When ordered Mg0.4Hg0.6Te [I-4m2] is calculated with DFT-r2SCAN, the volume of the conventional unit cell is 696.1 Å³ and the number of atoms in the cell is 20.

We ran DFT-r2SCAN on Ni2ZnGaGe [P3m1] and found that its unit cell volume (5 atoms) is 67.60 Å³ and its volume per atom is 13.52 Å³.